Computed values

Within r2SCAN meta-GGA, VNbP [#62] is found to have an imaginary part of the interband dielectric function at 3 eV of 18 and an imaginary part of the interband dielectric function at 5 eV of 9.8. Cu$_7$Co [#225] was studied in r2SCAN meta-GGA, where its imaginary part of the interband dielectric function at 3 eV equals 7.1 and its imaginary part of the interband dielectric function at 5 eV equals 7.1. Within r2SCAN meta-GGA, Zn$_3$CuTa$_2$ [#194] is found to have an imaginary part of the interband dielectric function at 0.5 eV of 66, an imaginary part of the interband dielectric function at 0.75 eV of 62, an imaginary part of the interband dielectric function at 1 eV of 39, an imaginary part of the interband dielectric function at 1.25 eV of 35, an imaginary part of the interband dielectric function at 1.5 eV of 30 and an imaginary part of the interband dielectric function at 2 eV of 16. Within r2SCAN meta-GGA, Ga$_3$RhZr$_3$ [#63] is found to have an imaginary part of the interband dielectric function at 0.5 eV of 69, an imaginary part of the interband dielectric function at 0.75 eV of 39, an imaginary part of the interband dielectric function at 1 eV of 34, an imaginary part of the interband dielectric function at 1.25 eV of 31, an imaginary part of the interband dielectric function at 1.5 eV of 26 and an imaginary part of the interband dielectric function at 2 eV of 14.